Simulation summary

[r2SCAN] fluorite-type PtSn2 [Fm-3m, cubic]: unit-cell volume (Z = 4) = 272.2 Å³
[r2SCAN] Sr2FeAlO6 [Fm-3m]: unit-cell volume = 428.8 Å³, number of formula units Z = 4
[MACE-MPA-0 (machine-learned potential)] SnPtO4 [I4_1md, tetragonal]: unit-cell volume = 288.1 Å³, number of atoms in the cell = 24
[r²SCAN+rVV10] half-Heusler TiPtSn [F-43m]: unit-cell volume = 235.1 Å³, number of formula units Z = 4
[r2SCAN] Sr2CaMg3 [P4/mmm]: unit-cell volume = 210.4 Å³, number of formula units Z = 1
[r²SCAN+rVV10] C16H48Ge4Al2P2 [P-1, triclinic]: unit-cell volume = 712.0 Å³, number of atoms in the cell = 72
[r2SCAN] tetragonal SiS2: unit-cell volume = 267.2 Å³, number of formula units Z = 4, volume per atom = 22.27 Å³
[PBE] Mg2CdZnS4 [I-42m, tetragonal]: unit-cell volume = 367.7 Å³, number of formula units Z = 2
[N12] FePTe [P2_1/c, monoclinic]: unit-cell volume (Z = 4) = 186.7 Å³
[SevenNet-0 (machine-learned potential)] ZrMoP [P-62m]: unit-cell volume (Z = 3) = 145.5 Å³
[MACE-MPA-0 (machine-learned potential)] Fe2CoNi [P4/mmm, tetragonal]: unit-cell volume = 46.88 Å³, number of atoms in the cell = 4, volume per atom = 11.72 Å³
[SevenNet-0 (machine-learned potential)] Ba2TiVS6 [P-3m1]: unit-cell volume = 231.5 Å³, number of formula units Z = 1